First-principles data

When orthorhombic BaAl2Si2 (Cmcm) is calculated with r2SCAN with spin–orbit coupling (remark: The undoped crystal's own electrons and holes change the coefficient by 10 μV/K or more up to 10²¹ per cm³ at 300 K, up to 10²¹ at 600 K and up to 10²¹ at 900 K, and the second set's often at heavier doping and lower temperature too. Those values, of which some even have their sign reversed, hang on the overlap, and on giving electrons and holes the same relaxation time. r2SCAN can close a real gap), the undoped conductivity over relaxation time (c, 300 K) is 60 ×10¹⁸ per Ω m s, the undoped conductivity over relaxation time (c, 600 K) is 60 ×10¹⁸ per Ω m s and the undoped conductivity over relaxation time (c, 900 K) is 61 ×10¹⁸ per Ω m s.
When trigonal SrZn2N2 (P-3m1) is calculated with r2SCAN with spin–orbit coupling (remark: The undoped crystal's own electrons and holes change the coefficient by 10 μV/K or more up to 10¹⁸ per cm³ at 900 K, and the second set's often at heavier doping and lower temperature too. Those values hang on the gap, and on giving electrons and holes the same relaxation time. r2SCAN usually makes a gap too narrow. HSE06 gives these bands a gap of 1.65 eV), the undoped conductivity over relaxation time (a, 600 K) is 0.00059 ×10¹⁸ per Ω m s, the undoped conductivity over relaxation time (a, 900 K) is 0.022 ×10¹⁸ per Ω m s, the undoped conductivity over relaxation time (c, 600 K) is 0.00049 ×10¹⁸ per Ω m s and the undoped conductivity over relaxation time (c, 900 K) is 0.019 ×10¹⁸ per Ω m s.
When rhombohedral Bi2Sb2S3 (R-3m) is calculated with HSE06 with spin–orbit coupling, the undoped conductivity over relaxation time (300 K) is 0.073 ×10¹⁸ per Ω m s, the undoped conductivity over relaxation time (600 K) is 1.4 ×10¹⁸ per Ω m s and the undoped conductivity over relaxation time (900 K) is 4.7 ×10¹⁸ per Ω m s.
When rhombohedral HfNi3 (R-3m) is calculated with HSE06 with spin–orbit coupling, the undoped conductivity over relaxation time (a, 300 K) is 110 ×10¹⁸ per Ω m s, the undoped conductivity over relaxation time (a, 600 K) is 120 ×10¹⁸ per Ω m s, the undoped conductivity over relaxation time (a, 900 K) is 120 ×10¹⁸ per Ω m s, the undoped conductivity over relaxation time (c, 300 K) is 170 ×10¹⁸ per Ω m s, the undoped conductivity over relaxation time (c, 600 K) is 160 ×10¹⁸ per Ω m s and the undoped conductivity over relaxation time (c, 900 K) is 160 ×10¹⁸ per Ω m s.
When rhombohedral As4Se3 (R-3m) is calculated with r2SCAN with spin–orbit coupling (remark: The undoped crystal's own electrons and holes change the coefficient by 10 μV/K or more up to 10¹⁹ per cm³ at 300 K, up to 10²⁰ at 600 K and up to 10²⁰ at 900 K, and the second set's often at heavier doping and lower temperature too. Those values, of which some even have their sign reversed, hang on the gap, and on giving electrons and holes the same relaxation time. r2SCAN usually makes a gap too narrow. HSE06 gives these bands a gap of 0.14 eV), the undoped conductivity over relaxation time (300 K) is 1.5 ×10¹⁸ per Ω m s, the undoped conductivity over relaxation time (600 K) is 7.0 ×10¹⁸ per Ω m s and the undoped conductivity over relaxation time (900 K) is 14 ×10¹⁸ per Ω m s.
We ran r2SCAN with spin–orbit coupling on filled skutterudite ThOs4As12 (remark: The undoped crystal's own electrons and holes change the coefficient by 10 μV/K or more up to 10¹⁸ per cm³ at 600 K and up to 10¹⁹ at 900 K, and the second set's often at heavier doping and lower temperature too. Those values hang on the gap, and on giving electrons and holes the same relaxation time. r2SCAN usually makes a gap too narrow. HSE06 gives these bands a gap of 0.65 eV) and found that its undoped conductivity over relaxation time (300 K) is 0.00013 ×10¹⁸ per Ω m s, its undoped conductivity over relaxation time (600 K) is 0.061 ×10¹⁸ per Ω m s and its undoped conductivity over relaxation time (900 K) is 0.58 ×10¹⁸ per Ω m s.
When rhombohedral CaCu4As2 (R-3m) is calculated with HSE06 with spin–orbit coupling, the undoped conductivity over relaxation time (a, 300 K) is 200 ×10¹⁸ per Ω m s, the undoped conductivity over relaxation time (a, 600 K) is 190 ×10¹⁸ per Ω m s, the undoped conductivity over relaxation time (a, 900 K) is 190 ×10¹⁸ per Ω m s, the undoped conductivity over relaxation time (c, 300 K) is 140 ×10¹⁸ per Ω m s, the undoped conductivity over relaxation time (c, 600 K) is 140 ×10¹⁸ per Ω m s and the undoped conductivity over relaxation time (c, 900 K) is 140 ×10¹⁸ per Ω m s.
When orthorhombic CaAgSb (Pnma) is calculated with HSE06 with spin–orbit coupling, the undoped conductivity over relaxation time (300 K) is 0.0029 ×10¹⁸ per Ω m s, the undoped conductivity over relaxation time (600 K) is 0.18 ×10¹⁸ per Ω m s and the undoped conductivity over relaxation time (900 K) is 0.87 ×10¹⁸ per Ω m s.
When hexagonal InS (P63/mmc) is calculated with HSE06 with spin–orbit coupling, the undoped conductivity over relaxation time (900 K) is 0.00012 ×10¹⁸ per Ω m s.
We ran HSE06 with spin–orbit coupling on NbNiTe5 (Cmcm) and found that its undoped conductivity over relaxation time (300 K) is 160 ×10¹⁸ per Ω m s, its undoped conductivity over relaxation time (600 K) is 160 ×10¹⁸ per Ω m s and its undoped conductivity over relaxation time (900 K) is 160 ×10¹⁸ per Ω m s.
We ran r2SCAN with spin–orbit coupling on orthorhombic Ba2SrSnO (Imma) (remark: The undoped crystal's own electrons and holes change the coefficient by 10 μV/K or more up to 10¹⁹ per cm³ at 300 K, up to 10²⁰ at 600 K and up to 10²⁰ at 900 K, and the second set's often at heavier doping and lower temperature too. Those values, of which some even have their sign reversed, hang on the overlap, and on giving electrons and holes the same relaxation time. r2SCAN can close a real gap. HSE06 gives these bands no gap) and found that its undoped conductivity over relaxation time (300 K) is 2.1 ×10¹⁸ per Ω m s, its undoped conductivity over relaxation time (600 K) is 4.7 ×10¹⁸ per Ω m s and its undoped conductivity over relaxation time (900 K) is 7.6 ×10¹⁸ per Ω m s.
When monoclinic Cd2Si2AsP3 (C2) is calculated with r2SCAN with spin–orbit coupling, the undoped conductivity over relaxation time (best conducting, 900 K) is 0.00048 ×10¹⁸ per Ω m s, the undoped conductivity over relaxation time (second, 900 K) is 0.00046 ×10¹⁸ per Ω m s and the undoped conductivity over relaxation time (third, 900 K) is 0.00037 ×10¹⁸ per Ω m s.